Computed values

Pb2Sn2SSe2Te (Pmmm, #47)
functional: DFT-PBE
volume of the conventional unit cell: 235.1 Å³
number of formula units Z: 1

Mn2NiCo (P4/mmm, #123)
functional: DFT-r2SCAN
volume of the unit cell: 47.86 Å³
number of formula units Z: 1
volume per atom: 11.96 Å³